crystal  symmetry  system  functional  remark  result
Li3As  P63/mmc, #194  electrons  r2SCAN+SOC  The undoped crystal's own electrons and holes change the coefficient by 10 μV/K or more up to 10¹⁸ per cm³ at 900 K, and the second set's often at heavier doping and lower temperature too. Those values hang on the gap, and on giving electrons and holes the same relaxation time. r2SCAN usually makes a gap too narrow. HSE06 gives these bands a gap of 1.08 eV  Seebeck coefficient at 900 K (doping 1e+18 per cm³) -531 μV/K; Seebeck coefficient at 900 K (doping 1e+19 per cm³) -349 μV/K; Seebeck coefficient at 900 K (doping 1e+20 per cm³) -166 μV/K
h-WO3  P63/mcm, #193  holes  HSE06+SOC  -  Seebeck coefficient at 900 K (doping 1e+18 per cm³) 808 μV/K; Seebeck coefficient at 900 K (doping 1e+19 per cm³) 609 μV/K; Seebeck coefficient at 900 K (doping 1e+20 per cm³) 411 μV/K; Seebeck coefficient at 900 K (doping 1e+21 per cm³) 211 μV/K
CsSbF6  R-3, #148  holes  r2SCAN+SOC  The holes are so heavy that they may hop rather than move in bands, which the calculation assumes  Seebeck coefficient at 900 K (doping 1e+18 per cm³) 940 μV/K; Seebeck coefficient at 900 K (doping 1e+19 per cm³) 742 μV/K; Seebeck coefficient at 900 K (doping 1e+20 per cm³) 544 μV/K; Seebeck coefficient at 900 K (doping 1e+21 per cm³) 344 μV/K
ordered In0.75Ga0.25N  Cm, #8  electrons  HSE06+SOC  -  Seebeck coefficient at 900 K (doping 1e+18 per cm³) -352 μV/K; Seebeck coefficient at 900 K (doping 1e+19 per cm³) -172 μV/K
InPSeS3  P1, #1  holes  r2SCAN+SOC  -  Seebeck coefficient at 900 K (doping 1e+18 per cm³) 712 μV/K; Seebeck coefficient at 900 K (doping 1e+19 per cm³) 515 μV/K; Seebeck coefficient at 900 K (doping 1e+20 per cm³) 324 μV/K; Seebeck coefficient at 900 K (doping 1e+21 per cm³) 166 μV/K
Y4N2Te2Se  C2/m  holes  r2SCAN+SOC  The undoped crystal's own electrons and holes change the coefficient by 10 μV/K or more up to 10¹⁸ per cm³ at 600 K and up to 10¹⁹ at 900 K, and the second set's often at heavier doping and lower temperature too. Those values hang on the gap, and on giving electrons and holes the same relaxation time. r2SCAN usually makes a gap too narrow. HSE06 gives these bands a gap of 1.05 eV  Seebeck coefficient at 900 K (doping 1e+18 per cm³) 225 μV/K; Seebeck coefficient at 900 K (doping 1e+19 per cm³) 407 μV/K; Seebeck coefficient at 900 K (doping 1e+20 per cm³) 242 μV/K; Seebeck coefficient at 900 K (doping 1e+21 per cm³) 81 μV/K
β-GeSe2  P21/c  holes  r2SCAN+SOC  -  Seebeck coefficient at 900 K (doping 1e+18 per cm³) 707 μV/K; Seebeck coefficient at 900 K (doping 1e+19 per cm³) 508 μV/K; Seebeck coefficient at 900 K (doping 1e+20 per cm³) 310 μV/K; Seebeck coefficient at 900 K (doping 1e+21 per cm³) 114 μV/K
ordered Mg0.25Zn0.75Te  I-42m, #121  electrons  HSE06+SOC  -  Seebeck coefficient at 900 K (doping 1e+18 per cm³) -433 μV/K; Seebeck coefficient at 900 K (doping 1e+19 per cm³) -252 μV/K; Seebeck coefficient at 900 K (doping 1e+20 per cm³) -146 μV/K
marcasite-type RuTe2  Pnnm  electrons  HSE06+SOC  -  Seebeck coefficient at 900 K (doping 1e+18 per cm³) -600 μV/K; Seebeck coefficient at 900 K (doping 1e+19 per cm³) -571 μV/K; Seebeck coefficient at 900 K (doping 1e+20 per cm³) -379 μV/K; Seebeck coefficient at 900 K (doping 1e+21 per cm³) -200 μV/K
ordered Bi2Se2.5S0.5  C2/m, #12  electrons  r2SCAN+SOC  The undoped crystal's own electrons and holes change the coefficient by 10 μV/K or more up to 10¹⁹ per cm³ at 300 K, up to 10²⁰ at 600 K and up to 10²⁰ at 900 K, and the second set's often at heavier doping and lower temperature too. Those values hang on the overlap, and on giving electrons and holes the same relaxation time. r2SCAN can close a real gap. HSE06 gives these bands a gap of 0.07 eV  Seebeck coefficient at 900 K (doping 1e+18 per cm³) -75 μV/K; Seebeck coefficient at 900 K (doping 1e+19 per cm³) -77 μV/K; Seebeck coefficient at 900 K (doping 1e+20 per cm³) -90 μV/K; Seebeck coefficient at 900 K (doping 1e+21 per cm³) -59 μV/K
ZnSe  -  electrons  HSE06+SOC  -  Seebeck coefficient at 900 K (doping 1e+18 per cm³) -384 μV/K; Seebeck coefficient at 900 K (doping 1e+19 per cm³) -197 μV/K; Seebeck coefficient at 900 K (doping 1e+20 per cm³) -66 μV/K
AgBiS2  R-3m  electrons  r2SCAN+SOC  The undoped crystal's own electrons and holes change the coefficient by 10 μV/K or more up to 10¹⁹ per cm³ at 600 K and up to 10²⁰ at 900 K, and the second set's often at heavier doping and lower temperature too. Those values, of which some even have their sign reversed, hang on the gap, and on giving electrons and holes the same relaxation time. r2SCAN usually makes a gap too narrow. HSE06 gives these bands a gap of 0.67 eV  Seebeck coefficient at 900 K (doping 1e+18 per cm³) 127 μV/K; Seebeck coefficient at 900 K (doping 1e+19 per cm³) 24 μV/K; Seebeck coefficient at 900 K (doping 1e+20 per cm³) -180 μV/K; Seebeck coefficient at 900 K (doping 1e+21 per cm³) -95 μV/K
sulphohalite (Na6(SO4)2ClF)  -  electrons  r2SCAN+SOC  -  Seebeck coefficient at 900 K (doping 1e+18 per cm³) -560 μV/K; Seebeck coefficient at 900 K (doping 1e+19 per cm³) -363 μV/K; Seebeck coefficient at 900 K (doping 1e+20 per cm³) -177 μV/K
Ca6TiO8  Fm-3m, #225  electrons  HSE06+SOC  -  Seebeck coefficient at 900 K (doping 1e+18 per cm³) -798 μV/K; Seebeck coefficient at 900 K (doping 1e+19 per cm³) -600 μV/K; Seebeck coefficient at 900 K (doping 1e+20 per cm³) -402 μV/K; Seebeck coefficient at 900 K (doping 1e+21 per cm³) -209 μV/K
CaP  P-62m, #189  electrons  r2SCAN+SOC  The undoped crystal's own electrons and holes change the coefficient by 10 μV/K or more up to 10¹⁸ per cm³ at 600 K and up to 10¹⁹ at 900 K, and the second set's often at heavier doping and lower temperature too. Those values hang on the gap, and on giving electrons and holes the same relaxation time. r2SCAN usually makes a gap too narrow. HSE06 gives these bands a gap of 0.97 eV  Seebeck coefficient at 900 K (doping 1e+18 per cm³) -205 μV/K; Seebeck coefficient at 900 K (doping 1e+19 per cm³) -430 μV/K; Seebeck coefficient at 900 K (doping 1e+20 per cm³) -301 μV/K; Seebeck coefficient at 900 K (doping 1e+21 per cm³) -147 μV/K
BiGaSe3  Ama2  electrons  HSE06+SOC  -  Seebeck coefficient at 900 K (doping 1e+18 per cm³) -610 μV/K; Seebeck coefficient at 900 K (doping 1e+19 per cm³) -415 μV/K; Seebeck coefficient at 900 K (doping 1e+20 per cm³) -237 μV/K; Seebeck coefficient at 900 K (doping 1e+21 per cm³) -98 μV/K
BaAu2SnS4  C2221, #20  holes  r2SCAN+SOC  The undoped crystal's own electrons and holes change the coefficient by 10 μV/K or more up to 10¹⁸ per cm³ at 900 K, and the second set's often at heavier doping and lower temperature too. Those values hang on the gap, and on giving electrons and holes the same relaxation time. r2SCAN usually makes a gap too narrow. HSE06 gives these bands a gap of 1.40 eV  Seebeck coefficient at 900 K (doping 1e+18 per cm³) 538 μV/K; Seebeck coefficient at 900 K (doping 1e+19 per cm³) 368 μV/K; Seebeck coefficient at 900 K (doping 1e+20 per cm³) 182 μV/K; Seebeck coefficient at 900 K (doping 1e+21 per cm³) 44 μV/K
BaCu2GeSeS3  P1, #1  holes  HSE06+SOC  -  Seebeck coefficient at 900 K (doping 1e+18 per cm³) 581 μV/K; Seebeck coefficient at 900 K (doping 1e+19 per cm³) 384 μV/K; Seebeck coefficient at 900 K (doping 1e+20 per cm³) 196 μV/K; Seebeck coefficient at 900 K (doping 1e+21 per cm³) 62 μV/K
ordered Mg0.8Cd0.2Te  P3m1, #156  electrons  r2SCAN+SOC  -  Seebeck coefficient at 900 K (doping 1e+18 per cm³) -404 μV/K; Seebeck coefficient at 900 K (doping 1e+19 per cm³) -209 μV/K; Seebeck coefficient at 900 K (doping 1e+20 per cm³) -85 μV/K
CaMo2O7  P21  holes  HSE06+SOC  The holes are so heavy that they may hop rather than move in bands, which the calculation assumes  Seebeck coefficient at 900 K (doping 1e+18 per cm³) 899 μV/K; Seebeck coefficient at 900 K (doping 1e+19 per cm³) 701 μV/K; Seebeck coefficient at 900 K (doping 1e+20 per cm³) 503 μV/K; Seebeck coefficient at 900 K (doping 1e+21 per cm³) 305 μV/K
RbSmS2  R-3m, #166  holes  r2SCAN+SOC  -  Seebeck coefficient at 900 K (doping 1e+18 per cm³) 737 μV/K; Seebeck coefficient at 900 K (doping 1e+19 per cm³) 539 μV/K; Seebeck coefficient at 900 K (doping 1e+20 per cm³) 346 μV/K; Seebeck coefficient at 900 K (doping 1e+21 per cm³) 184 μV/K
Cu3N  Pm-3m, #221  holes  r2SCAN+SOC  The undoped crystal's own electrons and holes change the coefficient by 10 μV/K or more up to 10¹⁸ per cm³ at 300 K, up to 10²⁰ at 600 K and up to 10²⁰ at 900 K, and the second set's often at heavier doping and lower temperature too. Those values, of which some even have their sign reversed, hang on the gap, and on giving electrons and holes the same relaxation time. r2SCAN usually makes a gap too narrow. HSE06 gives these bands a gap of 0.76 eV  Seebeck coefficient at 900 K (doping 1e+18 per cm³) -147 μV/K; Seebeck coefficient at 900 K (doping 1e+19 per cm³) -132 μV/K; Seebeck coefficient at 900 K (doping 1e+20 per cm³) 66 μV/K; Seebeck coefficient at 900 K (doping 1e+21 per cm³) 150 μV/K
arsenopyrite-type RuSbTe  P21/c, #14  holes  HSE06+SOC  -  Seebeck coefficient at 900 K (doping 1e+18 per cm³) 552 μV/K; Seebeck coefficient at 900 K (doping 1e+19 per cm³) 498 μV/K; Seebeck coefficient at 900 K (doping 1e+20 per cm³) 309 μV/K; Seebeck coefficient at 900 K (doping 1e+21 per cm³) 149 μV/K
ErNbO4  C2/c  holes  HSE06  -  Seebeck coefficient at 900 K (doping 1e+18 per cm³) 803 μV/K; Seebeck coefficient at 900 K (doping 1e+19 per cm³) 605 μV/K; Seebeck coefficient at 900 K (doping 1e+20 per cm³) 408 μV/K; Seebeck coefficient at 900 K (doping 1e+21 per cm³) 222 μV/K
Zn(N3)2  C2, #5  electrons  r2SCAN+SOC  -  Seebeck coefficient at 900 K (doping 1e+18 per cm³) -727 μV/K; Seebeck coefficient at 900 K (doping 1e+19 per cm³) -529 μV/K; Seebeck coefficient at 900 K (doping 1e+20 per cm³) -330 μV/K; Seebeck coefficient at 900 K (doping 1e+21 per cm³) -136 μV/K
BaAl2Si2  Cmcm, #63  holes  r2SCAN+SOC  The undoped crystal's own electrons and holes change the coefficient by 10 μV/K or more up to 10²¹ per cm³ at 300 K, up to 10²¹ at 600 K and up to 10²¹ at 900 K, and the second set's often at heavier doping and lower temperature too. Those values, of which some even have their sign reversed, hang on the overlap, and on giving electrons and holes the same relaxation time. r2SCAN can close a real gap  Seebeck coefficient at 900 K (doping 1e+20 per cm³) -2 μV/K
HgZn2Se3  Cc, #9  electrons  r2SCAN+SOC  -  Seebeck coefficient at 900 K (doping 1e+18 per cm³) -330 μV/K; Seebeck coefficient at 900 K (doping 1e+19 per cm³) -159 μV/K
W3Se2S4  P3m1, #156  electrons  r2SCAN+SOC  The undoped crystal's own electrons and holes change the coefficient by 10 μV/K or more up to 10¹⁸ per cm³ at 900 K, and the second set's often at heavier doping and lower temperature too. Those values hang on the gap, and on giving electrons and holes the same relaxation time. r2SCAN usually makes a gap too narrow. HSE06 gives these bands a gap of 1.06 eV  Seebeck coefficient at 900 K (doping 1e+18 per cm³) -421 μV/K; Seebeck coefficient at 900 K (doping 1e+19 per cm³) -471 μV/K; Seebeck coefficient at 900 K (doping 1e+20 per cm³) -284 μV/K; Seebeck coefficient at 900 K (doping 1e+21 per cm³) -124 μV/K
ordered Cd0.5Zn0.5SnAs2  I-4, #82  holes  r2SCAN+SOC  The undoped crystal's own electrons and holes change the coefficient by 10 μV/K or more up to 10¹⁸ per cm³ at 300 K, up to 10¹⁹ at 600 K and up to 10²⁰ at 900 K, and the second set's often at heavier doping and lower temperature too. Those values, of which some even have their sign reversed, hang on the gap, and on giving electrons and holes the same relaxation time. r2SCAN usually makes a gap too narrow. HSE06 gives these bands a gap of 0.45 eV  Seebeck coefficient at 900 K (doping 1e+18 per cm³) -54 μV/K; Seebeck coefficient at 900 K (doping 1e+19 per cm³) 112 μV/K; Seebeck coefficient at 900 K (doping 1e+20 per cm³) 242 μV/K; Seebeck coefficient at 900 K (doping 1e+21 per cm³) 108 μV/K
tetragonal zircon BiVO4  I41/amd, #141  electrons  HSE06+SOC  -  Seebeck coefficient at 900 K (doping 1e+18 per cm³) -770 μV/K; Seebeck coefficient at 900 K (doping 1e+19 per cm³) -572 μV/K; Seebeck coefficient at 900 K (doping 1e+20 per cm³) -374 μV/K; Seebeck coefficient at 900 K (doping 1e+21 per cm³) -175 μV/K
Hg2CdO2(SO4)  P-1, #2  holes  HSE06+SOC  -  Seebeck coefficient at 900 K (doping 1e+18 per cm³) 718 μV/K; Seebeck coefficient at 900 K (doping 1e+19 per cm³) 520 μV/K; Seebeck coefficient at 900 K (doping 1e+20 per cm³) 322 μV/K; Seebeck coefficient at 900 K (doping 1e+21 per cm³) 131 μV/K
monoclinic Ga2S3  Cc  holes  HSE06+SOC  -  Seebeck coefficient at 900 K (doping 1e+18 per cm³) 746 μV/K; Seebeck coefficient at 900 K (doping 1e+19 per cm³) 548 μV/K; Seebeck coefficient at 900 K (doping 1e+20 per cm³) 350 μV/K; Seebeck coefficient at 900 K (doping 1e+21 per cm³) 160 μV/K